Formula & Functional & Remark & Result \\
\hline
ZrOS(100)/LaOS(201) interface & r²SCAN+rVV10 with HSE06 band edges & - & valence band discontinuity ΔEv (positive if higher in ZrOS) -1.64 eV; conduction band discontinuity ΔEc (positive if higher in ZrOS) -0.67 eV \\
YAlO3(001)/GaSb(110) interface & r²SCAN+rVV10 with HSE06 band edges & - & valence band discontinuity ΔEv (positive if higher in YAlO3) -3.53 eV; conduction band discontinuity ΔEc (positive if higher in YAlO3) 3.21 eV \\
I-42d ZnSnP2(110) on P-43m Cu3NbSe4(110) & r²SCAN+rVV10 with HSE06 band edges & - & valence band discontinuity ΔEv (positive if higher in ZnSnP2) 0.0272 eV; conduction band discontinuity ΔEc (positive if higher in ZnSnP2) -0.404 eV \\
AlInAs2(112) [zincblende (110)]/InGaAs2(112) [zincblende (110)] interface, coincidence cell 2 & r²SCAN+rVV10 with HSE06 band edges & not checked against measurements & valence band discontinuity ΔEv (positive if higher in AlInAs2) -0.29 eV; conduction band discontinuity ΔEc (positive if higher in AlInAs2) 0.55 eV \\